Calculations on FePd (C2/m) with r²SCAN yield a cell volume (Z = 12) of 329.8 Å³.
With r²SCAN, we obtain for Cu4Zr2Te5S (Cm, monoclinic) a cell volume of 588.1 Å³ and a number of formula units Z of 2.
With r2SCAN+rVV10, we obtain for (N2H6)Br2·2H2O (P21/c, monoclinic) a cell volume of 327.0 Å³ and a number of atoms in the cell of 32.
Calculations on IrRh7 (Fm-3m, cubic) with mBEEF yield a cell volume (32 atoms) of 431.2 Å³.
With SCAN+rVV10, we obtain for Mg2Cd2SeS3 (P1) a cell volume of 190.0 Å³ and a number of formula units Z of 1.
With PET-OMat-S (machine-learned potential), we obtain for NbCo6Ti5 (Cmmm, orthorhombic) a cell volume of 325.0 Å³ and a number of atoms in the cell of 24.
With GGA-PBEsol, we obtain for Ru2PtNiSi4 (Amm2) a cell volume (16 atoms) of 206.6 Å³.
With r²SCAN, we obtain for Li6ZnGa2 (Cmcm, orthorhombic) a cell volume of 552.2 Å³, a number of atoms in the cell of 36 and a volume per atom of 15.34 Å³.
Calculations on Pb2SSe (P4/nmm, tetragonal) with r2SCAN+rVV10 yield a cell volume of 221.4 Å³, a number of formula units Z of 2 and a volume per atom of 27.68 Å³.
With GGA-PBEsol, we obtain for AlIn3Sb4 (P-43m) a cell volume of 265.4 Å³ and a number of formula units Z of 1.
Calculations on hexagonal WC with revPBE yield a cell volume (Z = 1) of 21.21 Å³.
Calculations on MnFe4Hg (P4/nmm, tetragonal) with r²SCAN yield a cell volume of 166.9 Å³ and a number of atoms in the cell of 12.
Calculations on Sc2MgTiO (P4/mmm) with r²SCAN yield a cell volume (Z = 1) of 84.55 Å³.
Calculations on NaAg4Sb2 (R-3m, rhombohedral) with GGA-PBE yield a cell volume (hexagonal axes) of 489.9 Å³ and a number of atoms in the cell of 21.
With r²SCAN, we obtain for V2Mo (I4/mmm) a cell volume of 83.64 Å³ and a number of formula units Z of 2.
With GGA-PBEsol, we obtain for TaS4 (P4/mcc, tetragonal) a cell volume (Z = 2) of 182.6 Å³.
With LDA, we obtain for KPtO6I (P312, trigonal) a cell volume (9 atoms) of 133.7 Å³.
With HSE06+D3, we obtain for ScSiTe3 (P-31m, trigonal) a cell volume (10 atoms) of 309.0 Å³.
Calculations on Sr2ZnSiS5 (Pbca, orthorhombic) with r²SCAN yield a cell volume of 1662 Å³ and a number of formula units Z of 8.
With r2SCAN+D3(BJ), we obtain for Mg3NbSbO8 (R3m, rhombohedral) a cell volume (hexagonal axes, 39 atoms) of 460.1 Å³.
Calculations on RhAsSe (P213, cubic) with LDA yield a cell volume of 204.2 Å³ and a number of formula units Z of 4.
Calculations on CuZnScTe3 (C2/m) with r²SCAN yield a cell volume (Z = 4) of 640.6 Å³ and a volume per atom of 26.69 Å³.
With PET-OMAD-S+D3(BJ) (machine-learned potential), we obtain for CuInW2O8 (P2) a cell volume (12 atoms) of 136.1 Å³.
With GGA-PBE, we obtain for InAgO (P4/mmm) a cell volume of 54.38 Å³ and a number of formula units Z of 1.
Calculations on CsSnGaF6 (P1) with r²SCAN yield a cell volume of 164.2 Å³ and a number of formula units Z of 1.
With r²SCAN, we obtain for MnAl2Ge (Cmcm, orthorhombic) a cell volume of 238.4 Å³ and a number of formula units Z of 4.
With r2SCAN0, we obtain for BiTeI (P3m1) a cell volume (3 atoms) of 119.7 Å³.
With GGA-PBEsol, we obtain for HfCoNiSi2 (I-4m2, tetragonal) a cell volume (Z = 2) of 131.0 Å³ and a volume per atom of 13.10 Å³.
Calculations on ordered In0.5Ga0.5Sb (P3m1, trigonal) with GGA-PBE yield a cell volume (4 atoms) of 133.0 Å³.
With PET-OMat-S (machine-learned potential), we obtain for Zr4ZnInC2 (P-6m2, hexagonal) a cell volume of 142.8 Å³ and a number of atoms in the cell of 8.
Calculations on CaCd(CO3)2 (R-3, rhombohedral) with r²SCAN yield a cell volume (hexagonal axes, 30 atoms) of 356.1 Å³ and a volume per atom of 11.87 Å³.
With GGA-PBEsol, we obtain for rhombohedral CsPbF3 a cell volume (hexagonal axes, Z = 6) of 652.0 Å³ and a volume per atom of 21.73 Å³.